1. Ti$_{10}$Ge$_3$Si$_3$ in Amm2: DFT-r2SCAN a 5.156 Å, unit cell dimension b 12.98 Å, c lattice constant 7.495 Å
2. ScPt6In in P4/mmm: DFT-r2SCAN calculated energy gap 0.00 eV